{"compound": "Y4Ta20Bi4Sb7O4", "space_group": "P2/m", "method": "r²SCAN+rVV10", "unit cell volume (39 atoms) [Å³]": 759.3}
{"compound": "Sr2RhPtZn", "space_group": "Imm2", "method": "r²SCAN", "unit cell volume (Z = 2) [Å³]": 229.3}
{"compound": "Cd4SeS2Te", "space_group": "Pm", "method": "r²SCAN", "unit cell volume [Å³]": 228.1, "number of atoms in the cell": 8}
{"compound": "LuNi3Sn2", "space_group": "P-62m", "method": "r²SCAN", "unit cell volume (18 atoms) [Å³]": 303.3}